According to r2SCAN with spin–orbit coupling, p-type transport in Mg6SeS5 (C2/m) has a maximum power factor divided by relaxation time at 300 K with a Seebeck coefficient magnitude of at least 100 μV/K of 17 ×10¹⁰ W/(m K² s).
At the r2SCAN with spin–orbit coupling level, p-type transport in Al2(CN2)3 (R-3c) shows a (S²σ/τ)_max at T = 300 K of 26 ×10¹⁰ W/(m K² s), a (S²σ/τ)_max at T = 600 K of 54 ×10¹⁰ W/(m K² s) and a (S²σ/τ)_max at T = 900 K of 67 ×10¹⁰ W/(m K² s).
According to HSE06 with spin–orbit coupling, p-type transport in Ag2HfAs2O6 (C2/m) has a (S²σ/τ)_max at T = 300 K of 4.3 ×10¹⁰ W/(m K² s), a (S²σ/τ)_max at T = 600 K of 12 ×10¹⁰ W/(m K² s) and a (S²σ/τ)_max at T = 900 K of 19 ×10¹⁰ W/(m K² s).
According to r2SCAN with spin–orbit coupling, p-type transport in Mg2HgS3 (Fdd2) has a (S²σ/τ)_max at T = 300 K of 11 ×10¹⁰ W/(m K² s), a (S²σ/τ)_max at T = 600 K of 24 ×10¹⁰ W/(m K² s) and a (S²σ/τ)_max at T = 900 K of 29 ×10¹⁰ W/(m K² s).
At the r2SCAN with spin–orbit coupling level, electron transport in Sr3B2N4 (Pm-3m) shows a (S²σ/τ)_max at T = 300 K of 2.6 ×10¹⁰ W/(m K² s), a (S²σ/τ)_max at T = 600 K of 7.1 ×10¹⁰ W/(m K² s) and a (S²σ/τ)_max at T = 900 K of 13 ×10¹⁰ W/(m K² s).
At the HSE06 with spin–orbit coupling level, p-type transport in ZrTe5 (Cmcm) shows a (S²σ/τ)_max at T = 300 K of 14 ×10¹⁰ W/(m K² s), a (S²σ/τ)_max at T = 600 K of 38 ×10¹⁰ W/(m K² s) and a (S²σ/τ)_max at T = 900 K of 56 ×10¹⁰ W/(m K² s).
According to r2SCAN with spin–orbit coupling, electrons in Nb2C (Pnma) (remark: The undoped crystal's own electrons and holes change the coefficient by 10 μV/K or more up to 10²¹ per cm³ at 300 K, up to 10²¹ at 600 K and up to 10²¹ at 900 K, and the second set's often at heavier doping and lower temperature too. Those values hang on the overlap, and on giving electrons and holes the same relaxation time. r2SCAN can close a real gap) has a (S²σ/τ)_max at T = 300 K of 9.4 ×10¹⁰ W/(m K² s), a (S²σ/τ)_max at T = 600 K of 27 ×10¹⁰ W/(m K² s) and a (S²σ/τ)_max at T = 900 K of 37 ×10¹⁰ W/(m K² s).
According to r2SCAN with spin–orbit coupling, p-type transport in Rb2U2O7 (P2_1/c) has a (S²σ/τ)_max at T = 300 K of 6.5 ×10¹⁰ W/(m K² s), a (S²σ/τ)_max at T = 600 K of 12 ×10¹⁰ W/(m K² s) and a (S²σ/τ)_max at T = 900 K of 15 ×10¹⁰ W/(m K² s).
According to r2SCAN with spin–orbit coupling, electron transport in TeSe2 (P2_1) (remark: The undoped crystal's own electrons and holes change the coefficient by 10 μV/K or more up to 10¹⁹ per cm³ at 900 K, and the second set's often at heavier doping and lower temperature too. Those values hang on the gap, and on giving electrons and holes the same relaxation time. r2SCAN usually makes a gap too narrow. HSE06 gives these bands a gap of 1.25 eV) has a (S²σ/τ)_max at T = 300 K of 14 ×10¹⁰ W/(m K² s), a (S²σ/τ)_max at T = 600 K of 33 ×10¹⁰ W/(m K² s) and a (S²σ/τ)_max at T = 900 K of 45 ×10¹⁰ W/(m K² s).
At the HSE06 with spin–orbit coupling level, electron transport in SrCaO2 (R-3m) shows a (S²σ/τ)_max at T = 300 K of 11 ×10¹⁰ W/(m K² s), a (S²σ/τ)_max at T = 600 K of 30 ×10¹⁰ W/(m K² s) and a (S²σ/τ)_max at T = 900 K of 55 ×10¹⁰ W/(m K² s).
At the r2SCAN with spin–orbit coupling level, holes in BaMg2Bi2 (P-3m1) (remark: The undoped crystal's own electrons and holes change the coefficient by 10 μV/K or more up to 10¹⁸ per cm³ at 600 K and up to 10¹⁹ at 900 K, and the second set's often at heavier doping and lower temperature too. Those values hang on the gap, and on giving electrons and holes the same relaxation time. r2SCAN usually makes a gap too narrow. HSE06 gives these bands a gap of 0.50 eV) shows a maximum power factor divided by relaxation time at 900 K with a Seebeck coefficient magnitude of at least 100 μV/K of 22 ×10¹⁰ W/(m K² s).
According to r2SCAN with spin–orbit coupling, p-type transport in BiAlO3 (R3m) has a maximum power factor divided by relaxation time at 300 K with a Seebeck coefficient magnitude of at least 100 μV/K of 5.0 ×10¹⁰ W/(m K² s).
At the HSE06 with spin–orbit coupling level, electrons in La3Ta2N5Se2 (I4/mmm) shows a (S²σ/τ)_max at T = 300 K of 4.8 ×10¹⁰ W/(m K² s), a (S²σ/τ)_max at T = 600 K of 8.7 ×10¹⁰ W/(m K² s) and a (S²σ/τ)_max at T = 900 K of 21 ×10¹⁰ W/(m K² s).
At the r2SCAN with spin–orbit coupling level, electrons in Li4(OH)3Br (P21/m) shows a (S²σ/τ)_max at T = 300 K of 3.1 ×10¹⁰ W/(m K² s), a (S²σ/τ)_max at T = 600 K of 8.5 ×10¹⁰ W/(m K² s) and a (S²σ/τ)_max at T = 900 K of 15 ×10¹⁰ W/(m K² s).
According to r2SCAN with spin–orbit coupling, holes in Cs4CaMg3F12 (R-3m) (remark: The holes are so heavy that they may hop rather than move in bands, which the calculation assumes) has a (S²σ/τ)_max at T = 300 K of 5.7 ×10¹⁰ W/(m K² s), a (S²σ/τ)_max at T = 600 K of 6.1 ×10¹⁰ W/(m K² s) and a (S²σ/τ)_max at T = 900 K of 6.0 ×10¹⁰ W/(m K² s).
According to HSE06 with spin–orbit coupling, p-type transport in CaZn3(CO3)4 (R32) has a (S²σ/τ)_max at T = 300 K of 10 ×10¹⁰ W/(m K² s), a (S²σ/τ)_max at T = 600 K of 21 ×10¹⁰ W/(m K² s) and a (S²σ/τ)_max at T = 900 K of 27 ×10¹⁰ W/(m K² s).
At the HSE06 with spin–orbit coupling level, p-type transport in Ge5SeS4 (C2/m) shows a (S²σ/τ)_max at T = 300 K of 3.6 ×10¹⁰ W/(m K² s), a (S²σ/τ)_max at T = 600 K of 16 ×10¹⁰ W/(m K² s) and a (S²σ/τ)_max at T = 900 K of 43 ×10¹⁰ W/(m K² s).
According to r2SCAN with spin–orbit coupling, electron transport in tolovkite (IrSbS) has a (S²σ/τ)_max at T = 300 K of 25 ×10¹⁰ W/(m K² s), a (S²σ/τ)_max at T = 600 K of 60 ×10¹⁰ W/(m K² s) and a (S²σ/τ)_max at T = 900 K of 80 ×10¹⁰ W/(m K² s).
According to HSE06 with spin–orbit coupling, electron transport in SrAg2Se2 (P-3m1) has a (S²σ/τ)_max at T = 300 K of 1.5 ×10¹⁰ W/(m K² s), a (S²σ/τ)_max at T = 600 K of 4.2 ×10¹⁰ W/(m K² s) and a (S²σ/τ)_max at T = 900 K of 7.5 ×10¹⁰ W/(m K² s).
At the HSE06 with spin–orbit coupling level, holes in Ge2TeSe (R-3m) shows a (S²σ/τ)_max at T = 300 K of 56 ×10¹⁰ W/(m K² s), a (S²σ/τ)_max at T = 600 K of 130 ×10¹⁰ W/(m K² s) and a (S²σ/τ)_max at T = 900 K of 200 ×10¹⁰ W/(m K² s).
According to r2SCAN with spin–orbit coupling, electron transport in BaPdS2 (Cmcm) (remark: The undoped crystal's own electrons and holes change the coefficient by 10 μV/K or more up to 10¹⁹ per cm³ at 600 K and up to 10²⁰ at 900 K, and the second set's often at heavier doping and lower temperature too. Those values hang on the gap, and on giving electrons and holes the same relaxation time. r2SCAN usually makes a gap too narrow. HSE06 gives these bands a gap of 1.19 eV) has a maximum power factor divided by relaxation time at 300 K with a Seebeck coefficient magnitude of at least 100 μV/K of 15 ×10¹⁰ W/(m K² s).
At the HSE06 with spin–orbit coupling level, p-type transport in Nb2Rh2InSb (I-42d) shows a (S²σ/τ)_max at T = 300 K of 5.9 ×10¹⁰ W/(m K² s), a (S²σ/τ)_max at T = 600 K of 19 ×10¹⁰ W/(m K² s) and a (S²σ/τ)_max at T = 900 K of 30 ×10¹⁰ W/(m K² s).
At the HSE06 with spin–orbit coupling level, p-type transport in Sr2In2O5 (C2/m) shows a (S²σ/τ)_max at T = 300 K of 14 ×10¹⁰ W/(m K² s), a (S²σ/τ)_max at T = 600 K of 33 ×10¹⁰ W/(m K² s) and a (S²σ/τ)_max at T = 900 K of 42 ×10¹⁰ W/(m K² s).
At the HSE06 with spin–orbit coupling level, electron transport in BaMg2Al2N4 (Cm) shows a (S²σ/τ)_max at T = 300 K of 7.0 ×10¹⁰ W/(m K² s), a (S²σ/τ)_max at T = 600 K of 22 ×10¹⁰ W/(m K² s) and a (S²σ/τ)_max at T = 900 K of 39 ×10¹⁰ W/(m K² s).
At the r2SCAN with spin–orbit coupling level, electron transport in BaAg2SiSe4 (I222) (remark: The undoped crystal's own electrons and holes change the coefficient by 10 μV/K or more up to 10¹⁸ per cm³ at 900 K, and the second set's often at heavier doping and lower temperature too. Those values hang on the gap, and on giving electrons and holes the same relaxation time. r2SCAN usually makes a gap too narrow. HSE06 gives these bands a gap of 1.23 eV) shows a (S²σ/τ)_max at T = 300 K of 2.9 ×10¹⁰ W/(m K² s), a (S²σ/τ)_max at T = 600 K of 10 ×10¹⁰ W/(m K² s) and a (S²σ/τ)_max at T = 900 K of 20 ×10¹⁰ W/(m K² s).
At the r2SCAN with spin–orbit coupling level, holes in CaSn4Te5 (Immm) (remark: The undoped crystal's own electrons and holes change the coefficient by 10 μV/K or more up to 10¹⁸ per cm³ at 600 K and up to 10¹⁹ at 900 K, and the second set's often at heavier doping and lower temperature too. Those values hang on the gap, and on giving electrons and holes the same relaxation time. r2SCAN usually makes a gap too narrow. HSE06 gives these bands a gap of 0.40 eV) shows a (S²σ/τ)_max at T = 300 K of 16 ×10¹⁰ W/(m K² s), a (S²σ/τ)_max at T = 600 K of 42 ×10¹⁰ W/(m K² s) and a (S²σ/τ)_max at T = 900 K of 67 ×10¹⁰ W/(m K² s).
At the HSE06 with spin–orbit coupling level, electrons in orthorhombic LaGaO3 (Pnma) shows a (S²σ/τ)_max at T = 300 K of 3.7 ×10¹⁰ W/(m K² s), a (S²σ/τ)_max at T = 600 K of 9.1 ×10¹⁰ W/(m K² s) and a (S²σ/τ)_max at T = 900 K of 23 ×10¹⁰ W/(m K² s).
According to HSE06 with spin–orbit coupling, holes in AuAlTe2 (Ibam) has a (S²σ/τ)_max at T = 300 K of 3.5 ×10¹⁰ W/(m K² s), a (S²σ/τ)_max at T = 600 K of 10 ×10¹⁰ W/(m K² s) and a (S²σ/τ)_max at T = 900 K of 19 ×10¹⁰ W/(m K² s).
At the r2SCAN with spin–orbit coupling level, electrons in SrAg2GeSe4 (I222) (remark: The undoped crystal's own electrons and holes change the coefficient by 10 μV/K or more up to 10¹⁹ per cm³ at 600 K and up to 10¹⁹ at 900 K, and the second set's often at heavier doping and lower temperature too. Those values hang on the gap, and on giving electrons and holes the same relaxation time. r2SCAN usually makes a gap too narrow. HSE06 gives these bands a gap of 0.73 eV) shows a maximum power factor divided by relaxation time at 300 K with a Seebeck coefficient magnitude of at least 100 μV/K of 4.6 ×10¹⁰ W/(m K² s) and a maximum power factor divided by relaxation time at 600 K with a Seebeck coefficient magnitude of at least 100 μV/K of 14 ×10¹⁰ W/(m K² s).
According to HSE06 with spin–orbit coupling, electron transport in antifluorite Mg2Si has a maximum power factor divided by relaxation time at 300 K with a Seebeck coefficient magnitude of at least 100 μV/K of 7.7 ×10¹⁰ W/(m K² s) and a maximum power factor divided by relaxation time at 600 K with a Seebeck coefficient magnitude of at least 100 μV/K of 41 ×10¹⁰ W/(m K² s).
According to r2SCAN with spin–orbit coupling, p-type transport in V2O5 (Cc) has a (S²σ/τ)_max at T = 300 K of 14 ×10¹⁰ W/(m K² s), a (S²σ/τ)_max at T = 600 K of 23 ×10¹⁰ W/(m K² s) and a (S²σ/τ)_max at T = 900 K of 26 ×10¹⁰ W/(m K² s).
According to HSE06 with spin–orbit coupling, p-type transport in half-Heusler HfIrBi has a (S²σ/τ)_max at T = 300 K of 5.1 ×10¹⁰ W/(m K² s), a (S²σ/τ)_max at T = 600 K of 20 ×10¹⁰ W/(m K² s) and a (S²σ/τ)_max at T = 900 K of 43 ×10¹⁰ W/(m K² s).